Calculated properties

CuBO2 (I-42d), at 600 K
functional: r2SCAN
lattice thermal conductivity within one 100 nm grain (a): 2.8 W/(m K)
lattice thermal conductivity within one 100 nm grain (b): 2.8 W/(m K)
lattice thermal conductivity within one 100 nm grain (c): 3.4 W/(m K)

aluminum nitride (AlN) (R3m), at 300 K
functional: r2SCAN
lattice thermal conductivity within one 100 nm grain (a): 92 W/(m K)
lattice thermal conductivity within one 100 nm grain (b): 92 W/(m K)
lattice thermal conductivity within one 100 nm grain (c): 62 W/(m K)

Al4BaAs2O12 (I4/m), at 600 K
functional: r2SCAN
lattice thermal conductivity within one 100 nm grain (a): 3.9 W/(m K)
lattice thermal conductivity within one 100 nm grain (b): 3.9 W/(m K)
lattice thermal conductivity within one 100 nm grain (c): 6.1 W/(m K)

calcite-type gallium borate (R-3c), at 600 K
functional: r2SCAN
lattice thermal conductivity within one 100 nm grain (a): 6.7 W/(m K)
lattice thermal conductivity within one 100 nm grain (b): 6.7 W/(m K)
lattice thermal conductivity within one 100 nm grain (c): 6.0 W/(m K)

SrLi4P2 (R-3m), at 600 K
functional: r2SCAN
lattice thermal conductivity within one 100 nm grain (a): 1.9 W/(m K)
lattice thermal conductivity within one 100 nm grain (b): 1.9 W/(m K)
lattice thermal conductivity within one 100 nm grain (c): 0.99 W/(m K)

lanthanum fluoride selenide (LaSeF) (P63/mmc), at 300 K
functional: r2SCAN
lattice thermal conductivity within one 100 nm grain (a): 4.2 W/(m K)
lattice thermal conductivity within one 100 nm grain (b): 4.2 W/(m K)
lattice thermal conductivity within one 100 nm grain (c): 3.8 W/(m K)

2-manganese tetraphosphide, at 300 K
functional: r2SCAN
lattice thermal conductivity within one 100 nm grain (a): 30 W/(m K)
lattice thermal conductivity within one 100 nm grain (b): 26 W/(m K)
lattice thermal conductivity within one 100 nm grain (c): 28 W/(m K)

CaNb2O11P2 (C2/c), at 600 K
functional: r2SCAN
lattice thermal conductivity within one 100 nm grain (a): 2.1 W/(m K)
lattice thermal conductivity within one 100 nm grain (b): 1.5 W/(m K)
lattice thermal conductivity within one 100 nm grain (c): 1.9 W/(m K)

CsCaCO3F (P-62m), at 300 K
functional: r2SCAN
lattice thermal conductivity within one 100 nm grain (a): 1.2 W/(m K)
lattice thermal conductivity within one 100 nm grain (b): 1.2 W/(m K)

Ca3BCNCl2 (Pnma), at 300 K
functional: r2SCAN
lattice thermal conductivity within one 100 nm grain (a): 1.4 W/(m K)
lattice thermal conductivity within one 100 nm grain (b): 4.9 W/(m K)
lattice thermal conductivity within one 100 nm grain (c): 1.9 W/(m K)

VHfSi2O7 (C2), at 300 K
functional: r²SCAN+U
lattice thermal conductivity within one 100 nm grain (a): 4.2 W/(m K)
lattice thermal conductivity within one 100 nm grain (b): 4.1 W/(m K)
lattice thermal conductivity within one 100 nm grain (c): 4.6 W/(m K)

NiMg3O4 (Cmmm), at 600 K
functional: r²SCAN+U
lattice thermal conductivity within one 100 nm grain (a): 8.8 W/(m K)
lattice thermal conductivity within one 100 nm grain (b): 8.0 W/(m K)
lattice thermal conductivity within one 100 nm grain (c): 10 W/(m K)

MnYS3 (Pnma), at 600 K
functional: r2SCAN
lattice thermal conductivity within one 100 nm grain (a): 0.88 W/(m K)
lattice thermal conductivity within one 100 nm grain (b): 1.1 W/(m K)
lattice thermal conductivity within one 100 nm grain (c): 0.88 W/(m K)

InCoBa2O5 (P21), at 300 K
functional: r²SCAN+U
lattice thermal conductivity within one 100 nm grain (a): 3.5 W/(m K)
lattice thermal conductivity within one 100 nm grain (b): 1.5 W/(m K)
lattice thermal conductivity within one 100 nm grain (c): 1.3 W/(m K)

NaTbSe2 (R-3m), at 600 K
functional: r²SCAN+rVV10
lattice thermal conductivity within one 100 nm grain (a): 2.0 W/(m K)
lattice thermal conductivity within one 100 nm grain (b): 2.0 W/(m K)
lattice thermal conductivity within one 100 nm grain (c): 0.68 W/(m K)

Cr3CoMg2S8 (R-3m), at 300 K
functional: r2SCAN
lattice thermal conductivity within one 100 nm grain (a): 8.8 W/(m K)
lattice thermal conductivity within one 100 nm grain (b): 8.8 W/(m K)
lattice thermal conductivity within one 100 nm grain (c): 9.2 W/(m K)

alpha-dysprosium(III) sulfide, at 300 K
functional: r2SCAN
lattice thermal conductivity within one 100 nm grain (a): 1.5 W/(m K)
lattice thermal conductivity within one 100 nm grain (b): 3.0 W/(m K)
lattice thermal conductivity within one 100 nm grain (c): 1.3 W/(m K)

ZnAlON (Pmc21), at 300 K
functional: r2SCAN
lattice thermal conductivity within one 100 nm grain (a): 16 W/(m K)
lattice thermal conductivity within one 100 nm grain (b): 8.0 W/(m K)
lattice thermal conductivity within one 100 nm grain (c): 9.2 W/(m K)

Ca3Si2P4 (P21/c), at 300 K
functional: r2SCAN
lattice thermal conductivity within one 100 nm grain (a): 3.8 W/(m K)
lattice thermal conductivity within one 100 nm grain (b): 3.3 W/(m K)
lattice thermal conductivity within one 100 nm grain (c): 4.4 W/(m K)

copper zinc silicon selenide (Cu2ZnSiSe4) (Pmn21), at 300 K
functional: r2SCAN
lattice thermal conductivity within one 100 nm grain (a): 2.3 W/(m K)
lattice thermal conductivity within one 100 nm grain (b): 1.8 W/(m K)
lattice thermal conductivity within one 100 nm grain (c): 2.3 W/(m K)

Zn2PdO4 (P4122), at 300 K
functional: r2SCAN
lattice thermal conductivity within one 100 nm grain (a): 6.1 W/(m K)
lattice thermal conductivity within one 100 nm grain (b): 6.1 W/(m K)
lattice thermal conductivity within one 100 nm grain (c): 6.9 W/(m K)

cobalt(II) oxide (CoO) (R-3m), at 600 K
functional: r²SCAN+U
lattice thermal conductivity within one 100 nm grain (a): 6.3 W/(m K)
lattice thermal conductivity within one 100 nm grain (b): 6.3 W/(m K)
lattice thermal conductivity within one 100 nm grain (c): 8.1 W/(m K)

WVSe2S2 (P-6m2), at 300 K
functional: r²SCAN+rVV10
lattice thermal conductivity within one 100 nm grain (a): 30 W/(m K)
lattice thermal conductivity within one 100 nm grain (b): 30 W/(m K)
lattice thermal conductivity within one 100 nm grain (c): 0.67 W/(m K)

Rb2TeSe2 (Cmc21), at 300 K
functional: r²SCAN+rVV10
lattice thermal conductivity within one 100 nm grain (a): 0.64 W/(m K)
lattice thermal conductivity within one 100 nm grain (b): 0.41 W/(m K)
lattice thermal conductivity within one 100 nm grain (c): 0.62 W/(m K)

Ga2AlAsTe3 (Cm), at 300 K
functional: r²SCAN+rVV10
lattice thermal conductivity within one 100 nm grain (a): 2.7 W/(m K)
lattice thermal conductivity within one 100 nm grain (b): 5.9 W/(m K)
lattice thermal conductivity within one 100 nm grain (c): 2.6 W/(m K)

barium nickel vanadate (BaNi2V2O8) (R-3), at 600 K
functional: r²SCAN+U
lattice thermal conductivity within one 100 nm grain (a): 2.1 W/(m K)
lattice thermal conductivity within one 100 nm grain (b): 2.1 W/(m K)
lattice thermal conductivity within one 100 nm grain (c): 1.1 W/(m K)

Cs2LiPO4 (Cmc21), at 300 K
functional: r2SCAN
lattice thermal conductivity within one 100 nm grain (a): 1.5 W/(m K)
lattice thermal conductivity within one 100 nm grain (b): 0.54 W/(m K)
lattice thermal conductivity within one 100 nm grain (c): 0.89 W/(m K)

FeSn2B2O6 (C2/m), at 300 K
functional: r²SCAN+U+rVV10
lattice thermal conductivity within one 100 nm grain (a): 2.5 W/(m K)
lattice thermal conductivity within one 100 nm grain (b): 2.5 W/(m K)
lattice thermal conductivity within one 100 nm grain (c): 1.1 W/(m K)

GdMn2O5 (Pbam), at 300 K
functional: r²SCAN+U
lattice thermal conductivity within one 100 nm grain (a): 4.3 W/(m K)
lattice thermal conductivity within one 100 nm grain (b): 6.1 W/(m K)
lattice thermal conductivity within one 100 nm grain (c): 7.3 W/(m K)

GaGeS (R-3m), at 300 K
functional: r²SCAN+rVV10
lattice thermal conductivity within one 100 nm grain (a): 12 W/(m K)
lattice thermal conductivity within one 100 nm grain (b): 12 W/(m K)
lattice thermal conductivity within one 100 nm grain (c): 0.89 W/(m K)

PrCsS2 (R-3m), at 300 K
functional: r²SCAN+rVV10
lattice thermal conductivity within one 100 nm grain (a): 2.9 W/(m K)
lattice thermal conductivity within one 100 nm grain (b): 2.9 W/(m K)
lattice thermal conductivity within one 100 nm grain (c): 1.6 W/(m K)

HfGd2O5 (Pnma), at 600 K
functional: r2SCAN
lattice thermal conductivity within one 100 nm grain (a): 1.8 W/(m K)
lattice thermal conductivity within one 100 nm grain (b): 3.5 W/(m K)
lattice thermal conductivity within one 100 nm grain (c): 1.8 W/(m K)